Computed values

## Au2Rb2SeS3 in Amm2
HSE06 results
remark: doubtful: it includes the strain energy of another functional's geometry
energy of mixing from RbAuS2 and RbAuSe2 in the P4/mbm structure: 4.229 meV/atom